DFT results

double perovskite Cs2NaScCl6 (space group Fm-3m) by r²SCAN+rVV10 → total spin moment per formula unit 0.00 μB
Rh3Ni2Ta10 (space group Pnnm) by DFT-r2SCAN → net moment per formula unit 0.00 μB
ScMnCdHoO6 (space group P4/nmm) by r²SCAN+U (remark: 4f moments left out) → magnetic moment 0.00 μB/formula unit
NbNi3Li2O8 (space group P63mc) by DFT-PBE (remark: another spin order may be lower) → total spin moment per formula unit 3.00 μB